Simulation summary

Task: estimate the r2SCAN+rVV10 result for BiO4Sc (space group P2/c, monoclinic).
Answer: unit cell volume 172.7 Å³, number of formula units Z 2 and volume per atom 14.39 Å³

Task: estimate the r²SCAN result for CuFSSr (space group P4/nmm, tetragonal).
Answer: unit cell volume 134.2 Å³ and number of atoms in the cell 8

Task: estimate the r2SCAN+U result for AlCo4LiO8 (space group F-43m, cubic).
Answer: volume of the conventional unit cell (Z = 4) 500.1 Å³

Task: estimate the PBE result for FeCo2CSn (space group P4/mmm).
Answer: unit cell volume (5 atoms) 57.46 Å³

Q: What does r²SCAN give for Cs3S3Sb (space group R3c, rhombohedral)?
A: The cell volume V (hexagonal axes, Z = 6) is 1670 Å³ and the volume per atom is 39.76 Å³.

Task: estimate the HSE06 result for Mg3Zn4Se7 (space group R3m).
Answer: cell volume V (hexagonal axes, 42 atoms) 1029 Å³

Q: What does r²SCAN give for α-Ta5Si3 (space group I4/mcm)?
A: The unit cell volume is 505.3 Å³, the number of formula units Z is 4 and the volume per atom is 15.79 Å³.

Q: What does r²SCAN give for LiO3Sc2 (space group C2/m, monoclinic)?
A: The unit cell volume (Z = 4) is 247.0 Å³.

Q: What does PBEsol+D3(BJ) give for BrH3S (space group R3m, rhombohedral) (remark: doubtful: it relaxed to a cell whose proportions differ from the given one's by over 8%)?
A: The unit cell volume (hexagonal axes) is 206.5 Å³, the number of atoms in the cell is 15 and the volume per atom is 13.77 Å³.

Q: What does PBEsol give for Y6Ir3CoNi2Zn3 (space group Imm2)?
A: The unit cell volume (30 atoms) is 559.0 Å³.

Q: What does SevenNet-l3i5 (machine-learned potential) give for IrFeBi2O8 (space group Cmmm)?
A: The unit cell volume (Z = 2) is 323.4 Å³.

Task: estimate the SCAN result for BaF4Mg (space group Cmc21, orthorhombic).
Answer: conventional cell volume 342.5 Å³ and number of formula units Z 4

Q: What does r2SCAN+rVV10 give for AsKLi2 (space group Pmmn, orthorhombic)?
A: The conventional cell volume (Z = 2) is 183.0 Å³.

Task: estimate the HSE06 result for CGa2Ti6 (space group P4/mmm, tetragonal).
Answer: conventional cell volume 135.1 Å³, number of atoms in the cell 9 and volume per atom 15.01 Å³

Task: estimate the r2SCAN+rVV10 result for RhTaMoO7 (space group P-1).
Answer: unit cell volume (20 atoms) 225.6 Å³

Task: estimate the r2SCAN+D3(BJ) result for ordered Ba0.5Ca0.5I0.25Br1.75 (space group Cm, monoclinic).
Answer: unit cell volume (24 atoms) 934.3 Å³

Q: What does PBEsol give for MoN2O2Sc2 (space group P-6m2, hexagonal)?
A: The unit-cell volume is 83.38 Å³, the number of formula units Z is 1 and the volume per atom is 11.91 Å³.

Task: estimate the EAM (force field) result for Ni2Pd (space group P-3m1, trigonal).
Answer: cell volume V 37.44 Å³, number of atoms in the cell 3 and volume per atom 12.48 Å³

Task: estimate the PBEsol result for Ag3HfNaS4 (space group P-43m, cubic).
Answer: unit cell volume 217.8 Å³ and number of formula units Z 1

Task: estimate the MACE-MPA-0 (machine-learned potential) result for I6Na2PbSr (space group R3, rhombohedral).
Answer: unit cell volume (hexagonal axes, 30 atoms) 1299 Å³ and volume per atom 43.28 Å³

Task: estimate the PET-OMat-S (machine-learned potential) result for MgZn5Se4Te2 (space group P3m1).
Answer: cell volume 314.5 Å³ and number of formula units Z 1

Task: estimate the PBE result for AsIn3P2 (space group C222, orthorhombic).
Answer: unit cell volume (Z = 4) 654.5 Å³ and volume per atom 27.27 Å³

Task: estimate the PBEsol result for PbYbZn (space group P63mc, hexagonal).
Answer: volume of the unit cell 139.9 Å³ and number of atoms in the cell 6

Q: What does MEAM (force field) give for CoFe (space group R-3m, rhombohedral)?
A: The unit cell volume (hexagonal axes, Z = 3) is 69.41 Å³ and the volume per atom is 11.57 Å³.